Simulation summary

With GGA-PBE, we obtain for Cr6Tb2AsP4 in I4/mmm, tetragonal a cell volume V of 403.3 Å³ and a number of formula units Z of 2. Calculations on Ga7NP6 in I-4m2, tetragonal with r2SCAN meta-GGA yield a unit cell volume of 525.6 Å³ and a number of formula units Z of 2. Calculations on VCuRbF5 in Imma, orthorhombic with PBE+U yield a volume of the conventional unit cell (32 atoms) of 520.3 Å³. With AM05, we obtain for Sn3Ge3Se5Te in P4mm, tetragonal a unit-cell volume (12 atoms) of 301.5 Å³.